Calculated properties

We ran r2SCAN on beta-carborundum and found that its unit cell volume (8 atoms) is 83.07 Å³.

We ran PBEsol on Fe3SnC [Pm-3m] and found that its unit cell volume is 54.79 Å³ and its number of formula units Z is 1.

When Sr2HfRuO6 [I4/m] is calculated with MACE-MPA-0 (machine-learned potential), the unit cell volume is 265.4 Å³ and the number of formula units Z is 2.

We ran PBEsol on diindium pentatelluride [I4/m] and found that its unit cell volume is 465.1 Å³ and its number of atoms in the cell is 14.